WC predicts that Co3PtAl4 (No. 229) (remark: another spin order may be lower) has a net moment of 1.21 μB/formula unit.

r²SCAN predicts that Pt2GeSi (No. 26) has a net moment of 0.00 μB/formula unit.

r2SCAN+rVV10 gives Pb2Bi2Cu2O4TeSe (No. 99) a net moment of 0.00 μB/formula unit.

r²SCAN predicts that Li2Ti3Ag4Cd (No. 123) has a net moment of 0.00 μB/formula unit.

r2SCAN+rVV10 gives Na5LiBi2 (No. 123) a net moment of 0.00 μB/formula unit.

r²SCAN gives Lu3Pd4 (No. 148) a net moment of 0.00 μB/formula unit.

GGA-PBEsol gives AlTi7N8 (No. 225) a net moment of 0.00 μB/formula unit.

r2SCAN+rVV10 predicts that La4GaTe3 (P2/c) has a net moment of 0.00 μB/formula unit.